Calculated properties

Calculations on AgInW₂O₈ (space group P2/c) (at 600 K) with DFT (r2SCAN) yield a κ_L along a in a single 100 nm grain of 0.97 W m-1 K-1, a single-grain lattice thermal conductivity κ_l (b axis, 100 nm grain) of 1.2 W m-1 K-1 and a lattice thermal conductivity along the c axis within a single 100 nm grain of 1.9 W m-1 K-1.

Calculations on LaRh₂Bi₃ (space group Pmc2₁) with DFT (r2SCAN) yield a mean interband ε″ (800–2500 nm) of 41.

With r²SCAN+U shifted to the HSE06 gap, we obtain for kutnohorite CaMn(CO₃)₂ an absorption threshold for vertical transitions at α = 1 μm⁻¹ of 5.73 eV, a calculated absorption onset relative to the band gap of 0.15 eV, an absorption threshold for vertical transitions at α = 10 μm⁻¹ of 5.97 eV, an α at 589 nm (direct transitions only) of 0.00 per μm and a photovoltaic efficiency limit of a 0.5 μm film from direct optical transitions of 0.0 %.

Calculations on the 119Sn Mössbauer spectrum of SnP4O12 (space group C2/c) with DFT (r2SCAN) yield an isomer shift (IS) at the Sn site relative to CaSnO₃ or SnO₂ of -0.28 mm/s, a ΔE_Q(Sn) of 0.82 mm/s, a principal EFG component V_zz at the Sn site of -9.26 ×10²¹ V/m² and an EFG asymmetry (Sn) of 0.68.